Calculated properties

Q: What does r2SCAN+rVV10 give for MgGaAlTe3Se (space group P1) (at 300 K)?
A: The median mean free path of heat carriers is 91 nm, the median v_g (heat carriers) is 1.9 km/s and the τ_median of heat-conducting phonons is 43 ps.

Task: estimate the DFT-r2SCAN result for Ni2RhPtGe2 (space group P4mm).
Answer: N(E_F) with SOC 0.41 per eV per atom

Task: estimate the DFT-r2SCAN result for Ba3PrRhO6 (space group R-3c).
Answer: electron effective mass m_n* (density of states) 6.8 m₀, electron effective density of states (Nc) at 300 K 4.5e+20 cm^-3, energy separation between the two lowest conduction bands 0.05 eV, hole eff. mass 5.6 m₀, valence band DOS mass 9.5 m₀ and effective valence band density of states (300 K) 7.3e+20 cm^-3

Q: What does HSE06+D3 give for a two-dimensional (2D) nanosheet of ordered ZrSnS3.5Se0.5 (space group Pm) (2 layers)?
A: The theoretical electronic band gap is 1.05 eV.